First-principles data

At the DFT-r2SCAN level, Sc3Fe2Ga6 (Pnma, orthorhombic) shows a net spin moment of 0.0 μB per atom.